{"compound": "NaTlIrF6", "space_group": "#163", "method": "r2SCAN meta-GGA", "total magnetic moment per atom [μ_B/atom]": 0.11}
{"compound": "Cu2VO3", "space_group": "#12", "method": "r²SCAN+U", "remark": "the magnetic order is undecided", "total magnetic moment per atom [μ_B/atom]": 0.00}